Computed values

Q: What does r2SCAN give for tetragonal CrRh$_5$ [P4/mmm] (-1.2% uniaxial strain along [100])?
A: The volume is 13.3 Å³/atom.